CuAlSeS in I212121 was studied in AMSET without the carriers' screening of phonons (r2SCAN's bands fitted to HSE06's, with spin-orbit coupling), where its relative contribution of polar optical phonons to hole scattering in the pure crystal at 600 K equals 98 %, its p-type power factor anisotropy at 600 K (AMSET, best-axis peak over worst-axis value at the same doping) equals 1.5, its peak thermoelectric power factor (PF) for holes along the most favorable axis calculated with AMSET at 600 K equals 23.8 μW/(cm K²), its AMSET-predicted p-type electrical conductivity at a carrier density of 10¹⁹ cm⁻³ and T = 600 K equals 11 S/cm and its μh (p = 10¹⁹ cm⁻³, 600 K, AMSET) equals 7 cm² V⁻¹ s⁻¹.